Calculated properties

Calculations on MgSn$_2$P$_2$ [R$\bar{3}$m, rhombohedral] with HSE yield a cell volume (hexagonal axes, 15 atoms) of 333.9 Å³.

With r²SCAN, we obtain for Mg2PtSi [F-43m] a cell volume (Z = 4) of 248.8 Å³.

With r2SCAN+rVV10, we obtain for HfZrC2 [P4/mmm] a cell volume (4 atoms) of 50.84 Å³.

With r²SCAN, we obtain for tetragonal Heusler Rh$_2$FeSn a cell volume (Z = 2) of 119.6 Å³.

Calculations on AgGa3As2Se2 [P-4m2] with r²SCAN yield a cell volume of 190.9 Å³ and a number of formula units Z of 1.

Calculations on Au2ZnGeS4 [I-42m] with GGA-PBEsol yield a cell volume (Z = 2) of 331.7 Å³.

Calculations on TaNi6Al [P4/mmm] with MACE-MPA-0 (machine-learned potential) yield a cell volume (Z = 1) of 94.54 Å³ and a volume per atom of 11.82 Å³.

With GGA-PBE, we obtain for TaN [P63/mmc] a cell volume of 42.36 Å³, a number of formula units Z of 2 and a volume per atom of 10.59 Å³.

With DFT-LDA, we obtain for Ba$_2$ZrTaO$_6$ [Fm$\bar{3}$m, cubic] a cell volume (Z = 4) of 550.2 Å³.

With GGA-PBEsol, we obtain for RhNiCuSi [F$\bar{4}$3m, cubic] a cell volume (Z = 4) of 185.9 Å³.

With r²SCAN, we obtain for La$_2$Ni$_{11}$Sn$_6$ [R$\bar{3}$m, rhombohedral] a cell volume (hexagonal axes) of 928.5 Å³ and a number of formula units Z of 3.

Calculations on W$_2$MoC$_2$Si [Amm2, orthorhombic] with GGA-PBEsol yield a cell volume of 143.9 Å³, a number of atoms in the cell of 12 and a volume per atom of 11.99 Å³.

With r²SCAN, we obtain for CaCu$_3$Rh$_2$Ge$_2$O$_{12}$ [Pn$\bar{3}$, cubic] a cell volume of 389.6 Å³ and a number of formula units Z of 2.

Calculations on Hf$_3$TiO$_8$ [I$\bar{4}$2m, tetragonal] with DFT-LDA yield a cell volume of 249.4 Å³, a number of formula units Z of 2 and a volume per atom of 10.39 Å³.

Calculations on ZrMoS2Te2 [Cm] with r2SCAN+D3(BJ) yield a cell volume (12 atoms) of 282.9 Å³.

With BLYP, we obtain for Cu$_2$CdSiS$_4$ [I$\bar{4}$2m, tetragonal] a cell volume (Z = 2) of 333.2 Å³ and a volume per atom of 20.82 Å³.

Calculations on CrMnAs$_2$ [Pmn2$_1$, orthorhombic] with GGA-PBEsol yield a cell volume (Z = 2) of 110.2 Å³ and a volume per atom of 13.78 Å³.

Calculations on Ta$_2$Al [Cmcm, orthorhombic] with PET-OMat-S (machine-learned potential) (remark: doubtful: it relaxed to a cell whose proportions differ from the given one's by over 8%) yield a cell volume of 209.8 Å³ and a number of formula units Z of 4.

With GGA-PBE, we obtain for AgInBi2 [Immm] a cell volume of 229.9 Å³ and a number of atoms in the cell of 8.

With r²SCAN, we obtain for tungsten trioxide (WO$_3$) [Fd$\bar{3}$m, cubic] a cell volume (64 atoms) of 1076 Å³.

With B3LYP, we obtain for β-RuP4 [P-1] a cell volume (15 atoms) of 242.4 Å³.

With optB88-vdW, we obtain for CuPt-ordered InGaSb$_2$ a cell volume (hexagonal axes, 12 atoms) of 404.4 Å³.

With r²SCAN, we obtain for NiFeP$_2$S$_2$ [P2$_1$/c, monoclinic] a cell volume of 160.1 Å³ and a number of atoms in the cell of 12.

With r²SCAN, we obtain for AgAlTi$_2$O$_6$ [Pnma, orthorhombic] a cell volume of 850.4 Å³ and a number of formula units Z of 8.

With r²SCAN, we obtain for K3ScF6 [I4/m] a cell volume of 343.8 Å³ and a number of atoms in the cell of 20.

With PET-OMAD-S+D3(BJ) (machine-learned potential), we obtain for Sr4S3O [Pm-3m] a cell volume (8 atoms) of 189.7 Å³ and a volume per atom of 23.72 Å³.

With r²SCAN, we obtain for BaCaMg$_2$Nb$_2$N$_6$ [Pmmn, orthorhombic] a cell volume of 339.8 Å³ and a number of formula units Z of 2.

Calculations on FePd$_3$Ni$_{12}$ [P4/mmm, tetragonal] with GGA-PBEsol yield a cell volume (Z = 1) of 180.7 Å³.

Calculations on Rb$_2$LiAlCl$_6$ [Fm$\bar{3}$m, cubic] with r2SCAN+rVV10 yield a cell volume of 935.2 Å³ and a number of formula units Z of 4.

Calculations on Y4NiB14 [P4/mnc] with r²SCAN yield a cell volume (Z = 2) of 391.4 Å³.

Calculations on Rb$_2$LaSbTe$_3$S [Pm, monoclinic] with HSE yield a cell volume of 300.4 Å³ and a number of atoms in the cell of 8.

With r²SCAN, we obtain for In2MnCdF6 [Fm-3m] (remark: not the ground state) a cell volume (Z = 4) of 643.2 Å³.